First-principles data

compound; symmetry; case; functional; remark; result
tetragonal AlInP2(112) [zincblende (110)] on a tetragonal CuInS2(110) substrate, fit 2; -; -; r2SCAN+rVV10; -; "work of separation W_sep 1.66 J m⁻²; shortest film–substrate distance 2.24 angstrom; potential step due to the interface dipole -0.0979 eV"
MoScSr4O8; P2/m, no. 10; -; r2SCAN+U; -; ΔE_f -3.1 eV per atom
BiCa2Ba2AsO; I4mm, no. 107; -; HSE06 with spin–orbit coupling; -; thermoelectric power of the undoped crystal at 900 K -6 μV K⁻¹
Rh3TiZr2; Immm, no. 71; -; r²SCAN; -; "C11 255 GPa; C12 151 GPa; C13 117 GPa; C22 271 GPa; C23 157 GPa; C33 266 GPa"
C14H12N4PbS2; Pc, no. 7; -; r2SCAN+rVV10; -; "modulus of rigidity 7.8 GPa; Young's modulus (Y) 19.6 GPa; Poisson coefficient 0.26; theoretical density 2.16 g/cc; modulus of hydrostatic compression 11.8 GPa; universal anisotropy index A^U 3.1"
monoclinic zirconium dioxide; -; F-F pair (F_i–F_O); HSE06; "F_O–F_i can rearrange into a lower defect; the host may rearrange around F_i(0); F_i can rearrange into a lower defect"; complex binding energy (neutral pair from neutral constituents, isolated defects minus complex) 4.43 eV
Na6OTe2; P-3m1; -; PBEsol; -; bulk modulus B 26 GPa
ZB gallium arsenide; -; Ga-B pair (Ga_As–B_Ga); HSE06; "B_Ga–Ga_As(-2) can rearrange into a lower defect; B_Ga–Ga_As can rearrange into a lower defect"; "(-/2-) defect level above the top of the valence band 0.78 eV; (-/2-) defect level below the bottom of the conduction band 0.57 eV"
AlCa3P3; Pnma, no. 62; vacant Al site, in the growth that favours it most; r2SCAN with HSE06 band edges; further charges may be stable; formation energy ΔE_f with the Fermi level at the center of the bandgap 2.27 eV
Bi2(SeO3)3 (bismuth selenite); P21/c, no. 14; at 300 K; r²SCAN; -; "lattice thermal conductivity 0.96 W/m-K; lattice thermal conductivity without isotope scattering 0.96 W/m-K; lattice thermal conductivity at a crystallite size of 100 nm 0.84 W/m-K; lattice thermal diffusivity α_L 0.46 mm²/s; C_V/V 2.09 MJ/(m³ K); heat-capacity-weighted anharmonic phonon linewidth as a percentage of frequency 3.8"
AlInCu2Pt2Hf2; P-4m2, no. 115; -; r²SCAN; -; "optical dielectric constant (real part, 633 nm) -2.9; imaginary part of the dielectric function at 633 nm 16"
Tl6ICl5; C2/m, no. 12; -; r2SCAN+rVV10; has imaginary modes; "minimum phonon frequency (negative if imaginary) -22 cm-1; highest lattice vibrational frequency 171 cm-1; highest long-wavelength LO phonon frequency ω_LO 171 cm-1"
Sn3Ni12Ge; P4/mmm, no. 123; -; r²SCAN; -; "unscreened plasma frequency 1.75 eV; Fermi-surface rms average of v_F 1.88 ×10⁵ m/s; figure of merit ρ_0λ 36.9 ×10⁻¹⁶ Ω m²; lowest plasma frequency ω_p 1.49 eV; ħω_p (max) 1.87 eV; ρλ along the most favorable axis 30.7 ×10⁻¹⁶ Ω m²"
CaSn2O5; P-1; -; r²SCAN; -; "conduction-band Fröhlich electron–phonon coupling constant 1.72; electron polaron binding energy 101 meV; polaron effective mass m*_p (electron) 0.46 m₀; effective LO phonon energy ħω_LO 57 meV"
Zr4LaSe8; R-3m, no. 166; -; r²SCAN; -; calculated E_gap 0.0 eV
β-Bi2Rh; -; n-type conduction; r2SCAN with spin–orbit coupling; The undoped crystal's own electrons and holes change the coefficient by 10 μV/K or more up to 10²⁰ per cm³ at 300 K, up to 10²¹ at 600 K and up to 10²¹ at 900 K, and the second set's often at heavier doping and lower temperature too. Those values, of which some even have their sign reversed, hang on the overlap, and on giving electrons and holes the same relaxation time. HSE06 gives these bands no gap; "Seebeck coefficient (1e+18 cm⁻³ doping, 600 K) 4 μV K⁻¹; Seebeck coefficient (1e+19 cm⁻³ doping, 600 K) 4 μV K⁻¹; Seebeck coefficient (1e+20 cm⁻³ doping, 600 K) 0 μV K⁻¹; Seebeck coefficient (1e+21 cm⁻³ doping, 600 K) -29 μV K⁻¹"
Ag2AcGe2; I4/mmm, no. 139; -; r²SCAN; -; "ħω_p (intraband, unscreened) 4.41 eV; lowest unscreened intraband plasma energy over electric-field directions 4.33 eV; lowest volume plasmon energy E_p 12.93 eV; total solar absorptance of an opaque surface 48 %; visible light transmittance of a 10 nm film 36 %; hyperbolic spectral bandwidth Δ(ħω) 0.00 eV"
Sn5Ge3Si4; P3m1, no. 156; neutral vacant Si site (site 1 of 4), 36-atom cell; r²SCAN; -; largest displacement of a host atom 2.278 angstrom
Li2ZnW2O8; P-1; -; r²SCAN; -; "average second-order on-site IFC of Li atoms 54 N/m; average second-order on-site IFC of Zn atoms 123 N/m; average second-order on-site IFC of W atoms 808 N/m; average second-order on-site IFC of O atoms 263 N/m"
Ga4CuPt2Ba; R-3m, no. 166; -; r²SCAN; -; N(E_F) with SOC 0.40 per eV per atom
hexagonal Ti(0001) on a 4H SiC(0001)B substrate, fit 4; -; -; r2SCAN+rVV10; this method failed a lab check: work of separation; work of separation W_sep 6.48 J m⁻²
In3PdMg12; P4/mmm, no. 123; Ca-for-Mg substitution (site 1 of 5), 8.33% Ca; r²SCAN; -; electronic density of states near the Fermi level (within about 0.4 eV) 0.399 states/eV per atom
Bi3Sn6Sb; R3m, no. 160; -; r2SCAN+rVV10; -; "modulus of rigidity 24 GPa; Young's modulus (Y) 63 GPa"
B1 magnesium oxide; -; H-Na pair (H_i–Na_Mg); HSE06; shallow levels aren't counted; "most positive stable charge state 0 e; lowest stable q -2 e"
BaLiAs; P-6m2, no. 187; -; HSE06; -; "calculated minimum direct band gap 1.22 eV; calculated band gap with SOC 1.20 eV"
AlBiGeO5; Pbam, no. 55; -; r2SCAN shifted to the HSE06 gap; -; "refractive index for 589 nm light polarised parallel to the a-axis 2.12; n (E ∥ b, λ = 589 nm) 2.18; c-axis refractive index at 589 nm 2.16"
CaSc2O4 (calcium scandate); Pnma, no. 62; -; r²SCAN; -; ΔE_f -3.7 eV per atom
rock-salt holmium arsenide; -; -; r²SCAN; -; "elongation at peak tensile stress 20 %; [100] ideal tensile strength 12.4 GPa"
BaSi4O9; Ama2, no. 40; -; r²SCAN; -; "theoretical density 3.14 g/cc; E_compound − E_competing phases 20 meV per atom; atomisation energy per atom 6.39 eV per atom"
AgTiS2O8; C2/m, no. 12; -; r2SCAN+U; -; "convex hull distance ΔE_hull 16 meV per atom; theoretical density 3.66 g/cc"
BiAgPd2; Fm-3m, no. 225; -; r²SCAN; -; bulk modulus B 120 GPa
alpha-zirconium oxide phosphate; C2/m, no. 12; -; r²SCAN; -; "optical dielectric constant 3.23; ε_ion 6.46; index of refraction 1.80; optical anisotropy Δn 0.037; below-gap reflectance 0.081; electronic polarisability 17.6 Å³ per formula unit"